Calculated properties

NbMoWPt2Si6 (space group Cm, no. 8) by DFT-HSE06 => theoretical Eg 0.00 eV